Computed values

When WMo₂MnB₄ (Amm2) is calculated with DFT (r2SCAN), the bulk resistivity times mean free path along the axis where the product is largest is 12.8 ×10⁻¹⁶ Ω m² and the spin polarisation of the current is -19 %. When Ca₃Ir₄Ge₄ (Immm) is calculated with DFT (r2SCAN), the bulk resistivity times mean free path along the axis where the product is largest is 53.5 ×10⁻¹⁶ Ω m². We ran DFT (r2SCAN) on K6InO4 (P63mc) and found that its bulk resistivity times mean free path along the axis where the product is largest is 660 ×10⁻¹⁶ Ω m². We ran DFT (r2SCAN) on V₃Cr₂Mn (P4/mmm) and found that its bulk resistivity times mean free path along the axis where the product is largest is 11.2 ×10⁻¹⁶ Ω m² and its spin polarisation of the current is -33 %. We ran DFT (r2SCAN) on YbSe2 (P4/nmm) and found that its bulk resistivity times mean free path along the axis where the product is largest is 97.6 ×10⁻¹⁶ Ω m² and its spin polarisation of the current is 38 %. When Y₂IrAs (Amm2) is calculated with DFT (r2SCAN), the bulk resistivity times mean free path along the axis where the product is largest is 184 ×10⁻¹⁶ Ω m². When YPdAu2 (Fmmm) is calculated with DFT (r2SCAN), the bulk resistivity times mean free path along the axis where the product is largest is 17.7 ×10⁻¹⁶ Ω m². When La₂SnSb (Cmcm) is calculated with r2SCAN+rVV10, the bulk resistivity times mean free path along the axis where the product is largest is 66.0 ×10⁻¹⁶ Ω m². We ran DFT (r2SCAN) on Y4AgZn3 (R-3m) and found that its bulk resistivity times mean free path along the axis where the product is largest is 18.3 ×10⁻¹⁶ Ω m². When ScCoNi₂C (P4/mmm) is calculated with DFT (r2SCAN), the bulk resistivity times mean free path along the axis where the product is largest is 22.1 ×10⁻¹⁶ Ω m² and the spin polarisation of the current is 43 %. When La₄GaCBi (Cmcm) is calculated with DFT (r2SCAN), the bulk resistivity times mean free path along the axis where the product is largest is 126 ×10⁻¹⁶ Ω m². We ran DFT (r2SCAN) on La₂PdPtZn₄ (Amm2) and found that its bulk resistivity times mean free path along the axis where the product is largest is 24.8 ×10⁻¹⁶ Ω m².